We ran DFT (r2SCAN) on BaSrCu2P2 in P-3m1 and found that its permittivity at 633 nm (ε1) is 13 and its permittivity at 633 nm (ε2) is 7.8.